## rhombohedral Bi2Te3 [R-3m], scheme: MBD-FI, parts: layers
HSE06+TS (on r²SCAN+rVV10's structures) results
HSE06+TS exfoliation energy: 16.6 meV Å⁻²